Compound; Symmetry; Case; Theory; HSE06+G0W0 offset of the lowest empty d level above the conduction band minimum [eV]
Ni4AlGeO8; R3m, No. 160; start: HSE06; spin-polarised G₀W₀@HSE06; 0.00
ZnInMoO4; Imma, No. 74; start: HSE06; spin-polarised G₀W₀@HSE06; 1.70
Ba3Fe2O6; I4/mmm, No. 139; -; spin-polarised G₀W₀@HSE06; 0.00